Task: estimate the PBEsol result for Ba2SrIrSe6 (space group Fm-3m).
Answer: conventional cell volume (40 atoms) 1150 Å³ and volume per atom 28.76 Å³

Task: estimate the HSE06 result for monoclinic HfMo2O8 (space group C2/c).
Answer: cell volume V (44 atoms) 566.7 Å³

Task: estimate the r2SCAN result for Pt14AgSb (space group Cmmm).
Answer: volume of the conventional unit cell 507.2 Å³ and number of formula units Z 2

Q: What does r2SCAN give for Re47In (space group P-62m)?
A: The unit cell volume is 709.9 Å³ and the number of formula units Z is 1.

Q: What does PET-OMat-S (machine-learned potential) give for Cu9ZnGa2 (space group P4/mmm)?
A: The conventional cell volume is 150.1 Å³, the number of formula units Z is 1 and the volume per atom is 12.51 Å³.

Q: What does PBEsol give for Sc8Sn3GeSe4 (space group R-3m)?
A: The unit cell volume (hexagonal axes) is 1035 Å³, the number of formula units Z is 3 and the volume per atom is 21.57 Å³.

Q: What does PBEsol give for NaLi2CrO4 (space group I-42m)?
A: The volume of the unit cell (Z = 2) is 177.6 Å³.

Task: estimate the PBE+D3(BJ) result for WMo3S4Se4 (space group P3m1).
Answer: unit cell volume (12 atoms) 221.8 Å³ and volume per atom 18.49 Å³

Q: What does SOGGA give for TaNb2Au6Ga3 (space group Cmmm)?
A: The volume of the unit cell (Z = 2) is 396.0 Å³.

Q: What does PBE give for CsCl-type RuTa?
A: The unit cell volume is 31.92 Å³, the number of atoms in the cell is 2 and the volume per atom is 15.96 Å³.

Q: What does SevenNet-l3i5 (machine-learned potential) give for MnRu2CoGe2 (space group P3m1)?
A: The unit cell volume (6 atoms) is 79.32 Å³.

Task: estimate the r2SCAN result for CaAlF5 (space group Immm).
Answer: volume of the conventional unit cell (14 atoms) 186.6 Å³ and volume per atom 13.33 Å³

Q: What does r2SCAN give for Nd2Cu2Cd (space group Cmmm)?
A: The unit cell volume (Z = 2) is 229.1 Å³.

Task: estimate the HISS+SOC result for In2GeTe (space group I-42d).
Answer: unit cell volume 513.3 Å³ and number of atoms in the cell 16

Task: estimate the HSE06+D3(BJ) result for Al2Se3 (space group Cmc21).
Answer: unit-cell volume 435.0 Å³ and number of atoms in the cell 20

Q: What does SG4 give for SrZn2As2 (space group P-3m1)?
A: The unit-cell volume (Z = 1) is 109.1 Å³ and the volume per atom is 21.82 Å³.

Task: estimate the optB88-vdW result for zinc-blende CuI.
Answer: cell volume (8 atoms) 223.2 Å³

Q: What does PBEsol give for LaIr2B2C (space group I4/mmm)?
A: The unit cell volume is 154.6 Å³, the number of formula units Z is 2 and the volume per atom is 12.88 Å³.

Q: What does PET-OMAD-S (machine-learned potential) give for Ta2PtPd4 (space group C2/m)?
A: The cell volume V (14 atoms) is 212.7 Å³.

Q: What does LDA give for Cd2OTe (space group I-42d)?
A: The cell volume V is 362.6 Å³, the number of atoms in the cell is 16 and the volume per atom is 22.66 Å³.

Q: What does r2SCAN+U give for layered LiVO2?
A: The volume of the conventional unit cell (hexagonal axes, Z = 3) is 107.3 Å³.

Q: What does PBEsol give for anatase-type ZrO2?
A: The volume of the conventional unit cell (12 atoms) is 170.4 Å³.

Task: estimate the r2SCAN+rVV10 result for Zn3PdAg (space group C2/c).
Answer: unit cell volume (Z = 4) 289.4 Å³ and volume per atom 14.47 Å³

Task: estimate the r2SCAN result for NaBiTi2O6 (space group P4mm).
Answer: unit cell volume (10 atoms) 117.4 Å³ and volume per atom 11.74 Å³